DFT results

| compound | space group | method | remark | result |
|---|---|---|---|---|
| SnGeBi4Te8 | C2/m | GFN1-xTB (tight binding) | doubtful: it relaxed to a cell whose proportions differ from the given one's by over 8% | cell volume V 777.7 Å³; number of atoms in the cell 28 |
| antiferrodistortive SrTiO3 | - | rigid-ion Morse (force field) | doubtful | conventional cell volume 241.4 Å³; number of atoms in the cell 20 |
| Mg3BN3 | P4/mmm | MACE-MPA-0 (machine-learned potential) | - | cell volume (Z = 1) 76.30 Å³; volume per atom 10.90 Å³ |
| Rb2PuO4 | I4/mmm | DFT-r2SCAN | - | cell volume (14 atoms) 259.4 Å³ |
| Ti3Rh6Fe2Co | C2/m | DFT-PBEsol | - | unit cell volume 314.3 Å³; number of formula units Z 2 |
| RuOF3 | Cc | DFT-r2SCAN | - | volume of the conventional unit cell (Z = 4) 263.4 Å³ |
| epsilon-VO(PO4) | Cc | DFT-r2SCAN | - | volume of the conventional unit cell 327.3 Å³; number of atoms in the cell 28; volume per atom 11.69 Å³ |
| Rb2GeO3 | C2/c | r2SCAN+U | - | unit cell volume (24 atoms) 405.8 Å³ |
| In6GaAs7 | R3m | PET-MAD-S 1.6 (machine-learned potential) | - | cell volume V (hexagonal axes) 1160 Å³; number of atoms in the cell 42; volume per atom 27.63 Å³ |
| KGa2I3Br4 | P-1 | r2SCAN+rVV10 | - | unit cell volume (20 atoms) 724.8 Å³ |
| SnGeSi14 | P-42m | GFN1-xTB (tight binding) | - | cell volume 361.7 Å³; number of formula units Z 1 |
| K2BaCu3Sb3 | R-3c | r2SCAN+rVV10 | - | unit-cell volume (hexagonal axes) 1544 Å³; number of atoms in the cell 54 |
| Zn2STe | P3m1 | DFT-PBEsol | - | volume of the unit cell 93.84 Å³; number of formula units Z 1 |
| ZrCoSi | P4/nmm | DFT-r2SCAN | - | unit cell volume 89.70 Å³; number of formula units Z 2 |
| TaON | R-3m | r2SCAN+D4 | - | volume of the unit cell (hexagonal axes, 18 atoms) 211.9 Å³ |
| NbZrO4 | Pc | MACE-MPA-0 (machine-learned potential) | - | cell volume V 135.5 Å³; number of atoms in the cell 12; volume per atom 11.29 Å³ |
| SiSn | P63mc | PET-MAD-S 1.6 (machine-learned potential) | - | volume of the unit cell (4 atoms) 109.6 Å³ |
| Mg3Ge6Sb8 | P4_332 | r2SCAN+rVV10 | - | conventional cell volume 2016 Å³; number of atoms in the cell 68 |
| KGaSb4 | Pnma | DFT-r2SCAN | - | unit-cell volume 803.0 Å³; number of formula units Z 4 |
| Ca2CuPI2 | P6_3/mmc | r2SCAN+rVV10 | - | unit cell volume 331.0 Å³; number of atoms in the cell 12 |
| PbZn3SeTe3 | Amm2 | PET-OMat-S (machine-learned potential) | - | unit cell volume (16 atoms) 506.2 Å³ |
| RbLiZnO2 | I-4m2 | DFT-PBEsol | - | unit cell volume (10 atoms) 138.0 Å³; volume per atom 13.80 Å³ |
| BaAl2 | Fd-3m | PET-OMat-S (machine-learned potential) | - | cell volume V (Z = 8) 622.9 Å³ |
| Fe5Co2Pd3 | P4/mmm | MACE-MPA-0 (machine-learned potential) | - | unit cell volume (10 atoms) 131.2 Å³ |
| rock-salt LaSb | - | r2SCAN+D3 | - | unit cell volume (8 atoms) 278.0 Å³; volume per atom 34.75 Å³ |
| Ba2Bi | I4/mmm | PBE+D3(BJ) | - | unit cell volume (Z = 4) 531.2 Å³ |
| CsCl-type CsI | Pm-3m | DFT-r2SCAN | - | volume of the conventional unit cell 98.21 Å³; number of atoms in the cell 2 |
| AlVSeS3 | P-1 | r2SCAN+rVV10 | - | conventional cell volume (Z = 4) 524.6 Å³ |
| NaCl-type YbSe | - | DFT-r2SCAN | - | cell volume V (8 atoms) 197.5 Å³; volume per atom 24.69 Å³ |
| rock-salt TaC | - | optB86b-vdW | - | volume of the conventional unit cell 89.12 Å³; number of formula units Z 4 |
| CsRbIn2Br8 | I-4 | r2SCAN+rVV10 | - | conventional cell volume 919.2 Å³; number of formula units Z 2 |
| Li6CS | P-6m2 | DFT-PBE | - | unit-cell volume 98.14 Å³; number of formula units Z 1; volume per atom 12.27 Å³ |